First-principles data

Formula; Symmetry; Theory; Effective mass of electrons [m₀]
rhombohedral F4HLi5; R-3m; r²SCAN; 0.75